compound & symmetry & system & functional & result \\
\hline
Fe$_{4}$Ni$_{3}$Pt$_{4}$ & #71 & - & r²SCAN & shear modulus μ 76.1 GPa; modulus of elasticity in tension 204 GPa; Poisson's coefficient ν 0.34; density 13.7 g/cm³; hydrostatic bulk modulus 212 GPa; A$_{U}$ 1.2 \\
dimolybdenum carbide & #60 & dilute nitrogen dopant on a carbon site (NC) & r²SCAN & heat of solution ΔH$_{sol}$ at the solubility limit 0.27 eV; ΔV -0.8 Å³ per solute atom \\
Hf$_{2}$Sn & #194 & - & HISS & theoretical energy gap 0.00 eV \\
CoLa$_{2}$NZn & #123 & - & r²SCAN & Zn 3d orbital occupancy per atom 9.9; band center ε_3d − E$_{F}$ of occupied Zn states -7.29 eV; N 2p orbital occupancy per atom 4.1; band center ε_2p − E$_{F}$ of occupied N states -4.13 eV \\
Al$_{18}$Mg$_{3}$V$_{2}$ & #227 & - & r²SCAN & R(450 nm) 70 %; R(550 nm) 67 %; R(633 nm) 66 %; R(650 nm) 67 % \\
β-molybdenum diboride(10-11) slab & #166 & - & r²SCAN & surface energy per unit area 2.86 J/m^2 \\
BaMo$_{6}$S$_{3}$Te$_{3}$ & #174 & - & r2SCAN+rVV10 & B/G 1.58; longitudinal sound velocity 3.74 km s⁻¹; transverse acoustic velocity 2.19 km s⁻¹; Debye sound velocity v$_{D}$ 2.43 km s⁻¹; T$_{D}$ 248 K; theoretical minimum κ$_{L}$ 0.53 W/mK \\
B$_{6}$Ba$_{2}$CaO$_{12}$ & #148 & - & r²SCAN & B/G 2.17; longitudinal sound velocity 5.01 km s⁻¹; transverse acoustic velocity 2.68 km s⁻¹; Debye sound velocity v$_{D}$ 2.99 km s⁻¹; T$_{D}$ 384 K; theoretical minimum κ$_{L}$ 1.1 W/mK \\
Mo$_{15}$O$_{48}$TaY$_{16}$ & #2 & - & r2SCAN+U & density 6.40 g/cm³; decomposition energy (negative if stable) 44 meV per atom \\
C$_{16}$H$_{12}$FIO$_{2}$S & #2 & - & r2SCAN+rVV10 & volume per atom 11.0 Å³/atom \\
AgBaPdZn(11-20) slab & #160 & slab thickness = 11.2 Å & HSE06 & work function φ 2.97 eV \\
carbon disulfide & #136 & - & mBJ & theoretical smallest direct gap 3.604 eV \\
Mo4Re & I4/m & - & rSCAN & DOS within ~0.2 eV of E$_{F}$ 0.774 states/eV per atom \\
B$_{8}$Ru$_{7}$Sr$_{2}$ & #84 & - & r²SCAN & V$_{zz}$(Sr) 11.2 ×10²¹ V/m²; electric field gradient asymmetry η at the strontium nucleus 0.29; absolute value of the nuclear quadrupole coupling constant of strontium 82.4 MHz; highest Sr NQR frequency 13.6 MHz \\
WMoSe2S2 & P-6m2 & F on S's site & HSE06 & (1+/0) thermodynamic transition level above the valence band edge 0.37 eV; donor ionization energy (1+/0) 0.89 eV \\
Mo$_{4}$O$_{3}$Zr$_{9}$ & #194 & at 600 kelvin & r²SCAN & median mean free path (MFP) of heat-conducting phonons 31 nm; median heat-carrier speed 2.9 km s⁻¹; median relaxation time τ of the heat carriers 9.8 ps \\
CoFe$_{3}$Ni$_{2}$Pt$_{2}$ & #47 & - & PBEsol & DOS within ~0.2 eV of E$_{F}$ 0.777 states/eV per atom; spin polarization P close to the Fermi level -40.41 %; largest single-site spin moment (m$_{max}$) 2.791 Bohr magnetons \\
CaAg2GeSe4 & I222 & - & r2SCAN+rVV10 & electron effective mass m* 0.32 m_0 \\
In0.3125Al0.6875As0.1875P0.8125/Al0.875Ga0.125As on Al0.875Ga0.125As(001) & - & - & HSE06 with spin–orbit coupling & conduction band discontinuity ΔE$_{c}$ (positive if higher in Al$_{0.875}$Ga$_{0.125}$As) 0.151 eV; valence band discontinuity ΔE$_{v}$ (positive if higher in In$_{0.3125}$Al$_{0.6875}$As$_{0.1875}$P$_{0.8125}$) -0.206 eV; theoretical E$_{g}$(In$_{0.3125}$Al$_{0.6875}$As$_{0.1875}$P$_{0.8125}$) 2.040 eV; theoretical E$_{g}$(Al$_{0.875}$Ga$_{0.125}$As) 1.985 eV \\
AsB$_{3}$O$_{6}$ & #15 & - & r²SCAN & ⟨V$_{Bader}$⟩(B) 1.4 Å³; ⟨V$_{Bader}$⟩(As) 14.1 Å³; ⟨V$_{Bader}$⟩(O) 14.0 Å³ \\
GaPSeS$_{3}$ & P1 & Se vacancy & HSE06 & (1-/2-) thermodynamic transition level above the valence band edge 2.30 eV; (1-/2-) thermodynamic transition level below the conduction band edge 0.83 eV \\
AsAu$_{2}$BaSe$_{4}$ & #23 & - & r2SCAN+rVV10 & wavelength at the reflectance minimum 430 nm; R$_{min}$ at the reflectivity dip 27 % \\
C$_{3}$Ti$_{2}$V(100) slab & #139 & slab thickness = 7.5 Å & HSE06 & theoretical energy gap 0.00 eV \\
Rh$_{3}$SrZn$_{2}$(30-31) slab & #191 & - & r2SCAN+rVV10 & surface energy per unit area 1.74 J/m^2 \\